[HSE06] a-Si–Al–Sc–Ti–O–N (16.4 at.% Si, 13 at.% Al, 6.1 at.% Sc, 2.7 at.% Ti, 51.9 at.% O and 9.9 at.% N) (remark: a learned potential made the glass): calculated electronic gap counting tail states = 4.057 eV
[HSE06] a-Si–La–O (23 at.% Si, 12.4 at.% La and 64.6 at.% O) (remark: a learned potential made the glass): calculated electronic gap counting tail states = 5.723 eV
[HSE06] a-Si–Ta–O (28.8 at.% Si, 3.9 at.% Ta and 67.3 at.% O) (remark: a learned potential made the glass): calculated electronic gap counting tail states = 5.898 eV
[r2SCAN] a-Al–Si–Sc–O (24.2 at.% Al, 8.1 at.% Si, 6.1 at.% Sc and 61.6 at.% O) (remark: a learned potential made the glass): calculated electronic gap counting tail states = 4.251 eV
[HSE06] a-Si–Mg–O (28.3 at.% Si, 7.5 at.% Mg and 64.2 at.% O) (remark: a learned potential made the glass): calculated electronic gap counting tail states = 5.551 eV